Simulation summary

r2SCAN+U+rVV10 run on triclinic CoAuF6 [P-1, triclinic] finished: convex hull distance ΔE_hull = 14 meV per atom, D_calc = 5.89 g/cm³, ΔEf with SOC = -1.624 eV/atom
r2SCAN+rVV10 run on rhombohedral ordered Rb0.375K0.5Na0.125Br [R-3m, rhombohedral] finished: convex hull distance ΔE_hull = 21 meV per atom, cohesive energy per atom = 3.14 eV/atom, D_calc = 3.11 g/cm³
r2SCAN+rVV10 run on triclinic Cs2LiPS4 [P-1, triclinic] finished: convex hull distance ΔE_hull = 14 meV per atom, cohesive energy per atom = 3.58 eV/atom, D_calc = 3.23 g/cm³
r2SCAN+U run on triclinic ordered Na1.5Li1.5TiF6 [P-1, triclinic] finished: convex hull distance ΔE_hull = 0.0 meV per atom, D_calc = 2.89 g/cm³ [measured: Na1.5Li1.5TiF6 (garnet, Ia-3d): density 2.88 g/cm³ (powder, experimental density, not X-ray)]
DFT-r2SCAN run on orthorhombic Tl2Cu2S3 [Pnma, orthorhombic] finished: convex hull distance ΔE_hull = 38 meV per atom, cohesive energy per atom = 3.29 eV/atom, D_calc = 6.77 g/cm³, ΔEf with SOC = -0.289 eV/atom
r2SCAN+U run on monoclinic Na3NiGa2O6 [C2/m, monoclinic] finished: convex hull distance ΔE_hull = 18 meV per atom, D_calc = 4.99 g/cm³
DFT-r2SCAN run on rhombohedral Rb4Ac3InO8 [R-3m, rhombohedral] finished: convex hull distance ΔE_hull = 79 meV per atom, cohesive energy per atom = 4.83 eV/atom, D_calc = 6.59 g/cm³, ΔEf with SOC = -2.416 eV/atom
DFT-r2SCAN run on rhombohedral Rb3K3ZnF8 [R-3m, rhombohedral] finished: convex hull distance ΔE_hull = 42 meV per atom, cohesive energy per atom = 3.73 eV/atom, D_calc = 3.22 g/cm³